DFT results

r²SCAN+rVV10 run on As₄Li₆MoNi (space group I222, orthorhombic) finished: magnetic moment = 0.00 μB/formula unit
r²SCAN+rVV10 run on AlC₂Fe₆Sn (space group Fm3̄m, cubic) (remark: another spin order may be lower) finished: net moment = 11.35 μB/formula unit
DFT (PBE) run on Al₃Ba₂Ca₂Si₃ (space group Amm2, orthorhombic) finished: magnetic moment per formula unit = 0.00 μB
r2SCAN meta-GGA run on Co₇Ga₂Ge₂Nb₄ (space group P4̄2₁m, tetragonal) finished: magnetic moment per formula unit = 7.00 μB
PBE+U run on Li₂Ni₂O₆Te (space group C2/m, monoclinic) finished: magnetic moment = 0.00 μB/formula unit
DFT (PBE) run on Ga₂Zr (space group Fd3̄m, cubic) finished: net magnetic moment per formula unit = 0.00 μB
r²SCAN+rVV10 run on As₃Cr₂Y (space group I4/mmm, tetragonal) (remark: the magnetic order is undecided) finished: total spin moment = 6.09 μB/formula unit
HSE06 hybrid DFT run on Nb2Co3Ni3 (space group C222) (remark: another spin order may be lower) finished: total magnetic moment = 3.11 μB/formula unit
r2SCAN meta-GGA run on Al₁₆Hf₁₅ScTi₁₆ (space group P3̄m1, trigonal) (remark: the magnetic order is undecided) finished: magnetic moment = 0.00 μB per formula unit
r²SCAN+U run on ferrous tantalate (space group P4₂/mnm, tetragonal) finished: magnetic moment per formula unit = 0.00 μB
r2SCAN meta-GGA run on MnRb₂Te₂ (space group Ibam, orthorhombic) finished: magnetic moment per formula unit = 0.00 μB
r2SCAN meta-GGA run on BaCa₃Pd (space group Cm, monoclinic) finished: magnetic moment per formula unit = 0.42 μB